DFT results

With AFQMC, we obtain for K3H2F (space group I4/mmm) an E_coh per atom of 2.515 eV per atom.